r²SCAN run on Ta2VMn3 (P4/mmm) finished: mean Bader charge (Ta) = 0.72 e, mean Bader charge (V) = 0.83 e, mean Bader charge (Mn) = -0.75 e
LDA run on CuNiRh₄ (No. 156) finished: density of states within about 0.2 eV of the Fermi level = 1.540 states/eV per atom, spin polarisation near the Fermi level = -6.28 %, largest spin moment on one atom = 0.617 μB
r²SCAN run on Y2Sc5Ni2 (Cmce) finished: electrons per atom (filled shells, Y 4d) = 2.2, band centre from the Fermi level (filled shells, Y 4d) = -0.87 eV, electrons per atom (filled shells, Sc 3d) = 1.8, band centre from the Fermi level (filled shells, Sc 3d) = -1.34 eV, electrons per atom (filled shells, Ni 3d) = 8.9, band centre from the Fermi level (filled shells, Ni 3d) = -2.26 eV
r²SCAN run on Ir₂LuK₃O₉ (No. 194) finished: cohesive energy with spin-orbit coupling = 4.72 eV/atom
r2SCAN+SOC run on K2SiAs2 (Ibam), holes finished: Seebeck coefficient at 900 K (doping 1e+18 per cm³) = 696 μV/K, Seebeck coefficient at 900 K (doping 1e+19 per cm³) = 507 μV/K, Seebeck coefficient at 900 K (doping 1e+20 per cm³) = 310 μV/K, Seebeck coefficient at 900 K (doping 1e+21 per cm³) = 119 μV/K
r²SCAN run on Hf₂Na₆O₇ (No. 2) finished: lattice thermal conductivity along a at 300 K by the Boltzmann equation in r2SCAN = 4.96 W/(m K), lattice thermal conductivity along b at 300 K by the Boltzmann equation in r2SCAN = 4.71 W/(m K), lattice thermal conductivity along c at 300 K by the Boltzmann equation in r2SCAN = 3.52 W/(m K), free path beyond which half of the heat is carried at 300 K by the Boltzmann equation in r2SCAN = 34.4 nm, mean lattice thermal conductivity with one isotope of each element at 300 K by the Boltzmann equation in r2SCAN = 4.40 W/(m K), share of the heat-carrying phonons' scattering that is by four-phonon collisions at 300 K by the Boltzmann equation in r2SCAN = 5.1 %
PBEsol run on Ba₃SSe₂ (No. 164) finished: volume = 33.9 Å³/atom
HSE06 run on RbGeH₃ (No. 160) finished: formation energy = -0.11 eV/atom
r2SCAN+rVV10 with HSE06 band edges run on ThSrBr₆ (No. 51), Th antisite on the Sr site (ThSr) (remark: further charges may be stable) finished: transition level above valence band (+2/+1) = 2.81 eV, transition level below conduction band (+2/+1) = 1.00 eV
r2SCAN+rVV10 with HSE06 band edges run on CdTe(111)B (F4̄3m) on top of SnSe(100) (Pnma) finished: valence offset (film less substrate) = 0.0793 eV, conduction offset (film less substrate) = 0.388 eV
HSE06 run on RbSnS₂O₈ (No. 147) finished: theoretical band gap = 1.21 eV
r²SCAN run on Sc4CSe2 (Cmmm) finished: interband ε2 (0.5 eV) = 26, interband ε2 (0.75 eV) = 20, interband ε2 (1 eV) = 16, interband ε2 (1.25 eV) = 12, interband ε2 (1.5 eV) = 9.0, interband ε2 (2 eV) = 7.1
r²SCAN run on GaK₃O₃ (No. 12) (remark: without LO-TO splitting) finished: highest zone-center phonon frequency = 649 cm-1
r²SCAN run on calcite-type ScBO₃ finished: density = 3.418 g/cm³, mean distance to the nearest neighbour = 1.530 Å, lattice constant a = 4.775 Å, lattice constant c = 15.32 Å, mean distance from Sc to its 6 nearest neighbours = 2.132 Å; vs experiment: density 3.45 g/cm³ (calcite type), a = 4.75, c = 15.27 Å (calcite type)
r²SCAN run on Sc4ZrN4 (I4/m) (remark: metallic, and in good metals electrons carry most of the heat) finished: electronic thermal conductivity by Wiedemann Franz at 300 K = 27 W/(m K), bulk over shear modulus = 1.41, longitudinal sound speed = 8.58 km/s, transverse sound speed = 5.17 km/s, mean sound speed = 5.72 km/s, Debye temperature = 726 K, minimum lattice thermal conductivity = 1.9 W/(m K)
r²SCAN run on SnCa₃S₄ (No. 123) finished: bulk modulus = 60 GPa
r2SCAN+U shifted to the HSE06 gap run on Cr₂La₂RaO₇ (No. 139) finished: refractive index at 589 nm (across c) = 2.17, refractive index at 589 nm (along c) = 2.23
HSE06 run on Ag₂LaTeO₆ (No. 14) finished: theoretical band gap = 0.00 eV
HSE06 run on C₁₂H₁₄AgF₆N₆Sb (No. 15) finished: theoretical band gap = 3.12 eV
r2SCAN+rVV10 run on Mn₃Ag₄Te₈ (No. 166) finished: field gradient Vzz (Mn) = 0.36 ×10²¹ V/m², field gradient's asymmetry (Mn) = 0.82, quadrupole coupling size (Mn) = 2.85 MHz, highest NQR line (Mn) = 0.775 MHz
r²SCAN run on MnSr₂LiH₆ (No. 225) finished: volume = 10.4 Å³/atom
r²SCAN run on AlPd₃ (No. 139) finished: volume = 14.6 Å³/atom
r²SCAN run on Ta₂ZrSi (No. 63) finished: resistivity times mean free path along worst axis = 24.1 ×10⁻¹⁶ Ω m²
r2SCAN+rVV10 run on Y₅Sb₄Se (No. 71) finished: unscreened plasma energy of free electrons = 3.23 eV, least unscreened plasma energy over polarisations = 3.08 eV, lowest plasmon = 0.87 eV, width of clear window above plasmon = 0.00 eV, sunlight absorbed by an opaque piece = 62 %, daylight through a 10 nm film = 37 %
r2SCAN+rVV10 run on monoclinic SF₆ finished: nearest neighbours (S–F) = 1.57 Å
r²SCAN run on In₃CuPd₄ (No. 123) finished: electrons per atom (filled shells, Pd 4d) = 9.4, band centre from the Fermi level (filled shells, Pd 4d) = -3.26 eV, electrons per atom (filled shells, Cu 3d) = 9.8, band centre from the Fermi level (filled shells, Cu 3d) = -2.34 eV, electrons per atom (filled shells, In 5s) = 1.0, band centre from the Fermi level (filled shells, In 5s) = -6.82 eV
r²SCAN run on RuCeGeH₂ (No. 63) finished: nearest neighbours (Ru–H) = 1.72 Å, nearest neighbours (Ce–H) = 2.37 Å, nearest neighbours (Ru–Ge) = 2.63 Å
r2SCAN+rVV10 run on Cs₂Te₃ (No. 36) finished: bulk over shear modulus = 1.72, longitudinal sound speed = 2.24 km/s, transverse sound speed = 1.29 km/s, mean sound speed = 1.43 km/s, Debye temperature = 120 K, minimum lattice thermal conductivity = 0.21 W/(m K)
r²SCAN run on NiTiSrAs₂ (No. 22) finished: formation energy = -0.95 eV/atom
r²SCAN run on CuRh₃La₂Ge₄ (No. 115) finished: electrons per atom (filled shells, La 5d) = 2.1, band centre from the Fermi level (filled shells, La 5d) = -2.62 eV, electrons per atom (filled shells, La 4f) = 0.2, band centre from the Fermi level (filled shells, La 4f) = -1.83 eV, electrons per atom (filled shells, Rh 4d) = 8.4, band centre from the Fermi level (filled shells, Rh 4d) = -2.63 eV
r²SCAN run on non-crystalline CoZr (atomic ratio Co:Zr = 84:16) (remark: a learned potential made the glass) finished: density = 8.427 g/cm³, mean coordination = 12.5, mean bond length = 2.615 Å, formation energy = -0.0188 eV/atom
r2SCAN+rVV10 run on C₆H₆N₂O₂ (No. 14) finished: mean Bader charge (C) = 0.56 e, mean Bader charge (H) = 0.32 e, mean Bader charge (O) = -1.27 e, mean Bader charge (N) = -1.37 e